Task: estimate the r2SCAN with spin–orbit coupling result for Hf<sub>2</sub>ZrCo<sub>3</sub> (space group Cmmm).
Answer: magnetic anisotropy constant 0.21 MJ/m³, magnetic anisotropy energy 0.042 meV per magnetic atom and spin magnetisation 0.34 T

Task: estimate the r2SCAN result for Y<sub>2</sub>Pt<sub>5</sub>Cu<sub>5</sub> (space group Pmmm).
Answer: unscreened plasma energy of free electrons 4.17 eV, least unscreened plasma energy over polarisations 3.54 eV, plasmonic quality −ε1/ε2 at 633 nm 0.16, sunlight absorbed by an opaque piece 37 %, daylight through a 10 nm film 19 % and width of hyperbolic range 0.00 eV

Task: estimate the PBEsol result for the (100) surface of AuAg4Al (space group Cmmm) (7.8 Å film).
Answer: density of states within about 0.2 eV of the Fermi level 0.364 states/eV per atom

Q: What does r2SCAN give for YV<sub>6</sub>W (space group P4/nmm)?
A: The energy of formation is 0.1 eV/atom.

Q: What does r2SCAN give for OsSbSe (space group P21/c) (at 600 K)?
A: The frequency below which heat is carried (50%) is 71 cm-1 and the frequency below which heat is carried (90%) is 137 cm-1.

Q: What does r2SCAN with spin–orbit coupling give for PdSeO<sub>4</sub> (space group C2/c) (remark: The undoped crystal's own electrons and holes change the coefficient by 10 μV/K or more up to 10¹⁸ per cm³ at 900 K, and the second set's often at heavier doping and lower temperature too. Those values hang on the gap, and on giving electrons and holes the same relaxation time. r2SCAN usually makes a gap too narrow. HSE06 gives these bands a gap of 3.26 eV; The holes are so heavy that they may hop rather than move in bands, which the calculation assumes)?
A: The undoped Seebeck coefficient (900 K) is -263 μV/K.

Task: estimate the HSE06 result for Ge substituting for Si at the Mo(110)/4H-SiC(0001) interface (1.22·10¹⁴ at./cm²) (remark: an idealized interface; the same calculation in r2SCAN failed its lab check on Si and Ge).
Answer: segregation energy (from the interior of 4H-SiC) -0.37 eV and shift of the electron barrier (doped less clean) 0.05 eV

Task: estimate the HSE06 result for a pair made of Zr replacing Hf and La replacing Hf in monoclinic HfO<sub>2</sub> (space group P2<sub>1</sub>/c).
Answer: binding energy (positive if they attract) (La_Hf(0) + Zr_Hf(0) → La_Hf–Zr_Hf(0)) 0.02 eV and binding energy (positive if they attract) (La_Hf(-1) + Zr_Hf(0) → La_Hf–Zr_Hf(-1)) 0.02 eV

Q: What does r2SCAN give for KAgPtF<sub>6</sub> (space group P-31c)?
A: The electron density of states mass is 3.0 m_e, the effective density of conduction states at 300 K is 1.3e+20 per cm³, the distance to the next conduction band is 0.28 eV, the hole mass is 5.2 m_e, the hole density of states mass is 15 m_e and the effective density of valence states at 300 K is 1.4e+21 per cm³.

Task: estimate the r2SCAN result for K on diamond(111).
Answer: interface energy 4.00 J/m²

Task: estimate the HSE06 result for NaLiRuO<sub>3</sub> (space group C2/m).
Answer: computed least direct gap 2.23 eV

Q: What does r2SCAN+rVV10 give for CsThCuPo<sub>3</sub> (space group Pnma)?
A: The density is 7.89 g/cm³, the energy above competing phases is 85 meV/atom and the cohesive energy is 3.93 eV/atom.

Task: estimate the HSE06 with spin–orbit coupling result for free carriers (electrons) in Au<sub>2</sub>S (space group Pn-3m).
Answer: Seebeck coefficient at 900 K (doping 1e+18 per cm³) -560 μV/K, Seebeck coefficient at 900 K (doping 1e+19 per cm³) -365 μV/K and Seebeck coefficient at 900 K (doping 1e+20 per cm³) -197 μV/K

Q: What does r2SCAN give for MnZnAl<sub>2</sub> (space group I-4m2)?
A: The electrons per atom (filled shells, Mn 3d) is 5.9, the band centre from the Fermi level (filled shells, Mn 3d) is -2.52 eV, the electrons per atom (filled shells, Zn 3d) is 9.9, the band centre from the Fermi level (filled shells, Zn 3d) is -7.88 eV, the electrons per atom (filled shells, Al 3p) is 2.7 and the band centre from the Fermi level (filled shells, Al 3p) is -4.15 eV.

Task: estimate the r2SCAN result for CaMgSe2 (space group R-3m) (at 300 K).
Answer: frequency below which heat is carried in 100 nm grains (50%) 100 cm-1 and frequency below which heat is carried in 100 nm grains (90%) 169 cm-1

Q: What does r2SCAN give for Ca2InVO6 (space group P21/c)?
A: The static permittivity is 50.

Task: estimate the vdW-DF-cx result for SO<sub>2</sub>Cl<sub>2</sub> (space group Fdd2).
Answer: lowest optical phonon at the zone centre (negative if imaginary) -26.02 cm⁻¹

Task: estimate the r2SCAN result for K<sub>2</sub>SrCr<sub>2</sub>O<sub>8</sub> (space group R-3m).
Answer: computed band gap 3.1 eV

Q: What does r2SCAN give for Fe6Ga5 (space group C2/m) (at 600 K) (remark: metallic, and in good metals electrons carry most of the heat; the lattice part leaves out scattering by electrons, so may be too high)?
A: The lattice thermal conductivity within one 100 nm grain (a) is 1.4 W/(m K), the lattice thermal conductivity within one 100 nm grain (b) is 1.2 W/(m K) and the lattice thermal conductivity within one 100 nm grain (c) is 1.2 W/(m K).

Task: estimate the LDA result for IrTl<sub>2</sub>BiO<sub>8</sub> (space group Cmmm).
Answer: net moment 0.1 μB/atom

Q: What does HSE06 give for LiY<sub>2</sub>RuO<sub>6</sub> (space group C2/m)?
A: The computed band gap is 2.2 eV.

Q: What does r2SCAN give for Sc<sub>3</sub>Pd<sub>2</sub>Ag<sub>4</sub> (space group C2/c)?
A: The nearest neighbours (Sc–Pd) is 2.70 Å and the nearest neighbours (Pd–Ag) is 2.82 Å.

Q: What does PET-OMat-S (machine-learned potential) give for Sc<sub>2</sub>ZrCoCu<sub>2</sub>Al<sub>3</sub> (space group Amm2)?
A: The bulk modulus is 103 GPa.

Q: What does HSE06 give for C<sub>14</sub>H<sub>38</sub>N<sub>4</sub>NiO<sub>10</sub> (space group P-1)?
A: The computed least direct gap is 2.83 eV.